When Sn–Zr–O glass (24.3 at.% Sn, 9 at.% Zr and 66.7 at.% O) is calculated with r²SCAN+rVV10 (remark: a learned potential made the glass), the harmonic heat capacity (100 K) is 0.159 J/(g K), the harmonic heat capacity (150 K) is 0.243 J/(g K), the harmonic heat capacity (200 K) is 0.308 J/(g K), the harmonic heat capacity (250 K) is 0.357 J/(g K), the harmonic heat capacity (300 K) is 0.394 J/(g K) and the harmonic heat capacity (400 K) is 0.440 J/(g K). We ran DFT (r2SCAN) on LaAs3 [C2/m] and found that its field gradient Vzz (La) is -3.38 ×10²¹ V/m², its field gradient's asymmetry (La) is 0.76, its quadrupole coupling size (La) is 16.9 MHz and its highest NQR line (La) is 3.39 MHz. When triclinic Co1 Cu2 F8 [P-1, #2] is calculated with r²SCAN+U+rVV10 shifted to the HSE06 gap, the refractive index at 589 nm (at 28° from b) is 1.39, the refractive index at 589 nm (at 42° from a) is 2.03 and the refractive index at 589 nm (at 38° from c) is 2.24. We ran r²SCAN+rVV10 on monoclinic C11H11N3O [P2_1, #4] and found that its mean Bader basin volume (C) is 9.8 Å³, its mean Bader basin volume (H) is 5.4 Å³, its mean Bader basin volume (O) is 17.9 Å³ and its mean Bader basin volume (N) is 14.6 Å³. When orthorhombic Ba3 Zn8 [Immm, #71] is calculated with DFT (r2SCAN), the elastic constant (C44) is 13.7 GPa, the elastic constant (C55) is 7.1 GPa and the elastic constant (C66) is 1.7 GPa. When tetragonal Li1 N1 Sn1 Sr1 [I4mm, #107] is calculated with DFT (r2SCAN), the quadrupole coupling size (N) is 2.38 MHz and the highest NQR line (N) is 1.79 MHz. When hexagonal Ba12 Cl5 F19 [P-62m, #189] is calculated with DFT (r2SCAN), the rms displacement at 298 K (Ba, c) is 0.101 Å, the rms displacement at 298 K (Ba, perpendicular to c) is 0.100 Å, the rms displacement at 298 K (Cl, c) is 0.118 Å, the rms displacement at 298 K (Cl, perpendicular to c) is 0.128 Å, the rms displacement at 298 K (F, c) is 0.139 Å and the rms displacement at 298 K (F, perpendicular to c) is 0.130 Å. When tetragonal Ag1 Cd1 Cu1 S4 Si1 [I-4, #82] is calculated with hybrid DFT (HSE06), the calculated least direct gap is 2.12 eV.